First-principles data

trigonal Rb$_3$ClI$_2$ (P-3m1, No. 164)
functional: AM05
hole mass (harmonic mean over directions): 1.515 m_e

cubic TaKO$_3$, -1% (110) biaxial strain
functional: LMBJ
remark: doubtful
hole mass (harmonic mean over directions): 1.721 m_e

triclinic GaAlAg$_2$S$_2$Te$_2$ (P1, No. 1)
functional: r2SCAN
hole mass (harmonic mean over directions): 0.348 m_e
highest zone-centre vibration of the computed cell: 416.5 cm⁻¹
energy of mixing from AgAlSTe and AgGaSTe in the Cc structure: 0.745 meV/atom

C16H11ISe (P1)
functional: r²SCAN+D4
remark: doubtful
hole mass (harmonic mean over directions): 2.897 m_e

trigonal Zn$_3$HgCd$_2$Se$_6$ (P3m1, No. 156)
functional: r2SCAN
hole mass (harmonic mean over directions): 0.281 m_e

monoclinic TlRbS$_5$ (Cm, No. 8)
functional: HLE16
hole mass (harmonic mean over directions): 2.491 m_e

tetragonal ZnTl$_2$F$_4$ (I4/mmm, No. 139)
functional: PBEsol
hole mass (harmonic mean over directions): 1.613 m_e
elastic constant C11: 79.84 GPa
elastic constant C12: 33.49 GPa
elastic constant C13: 33.40 GPa
elastic constant C33: 67.19 GPa

ε-TeI$_4$, +2.25% strain along [001], no Poisson relaxation
functional: LDA
remark: doubtful
hole mass (harmonic mean over directions): 1.418 m_e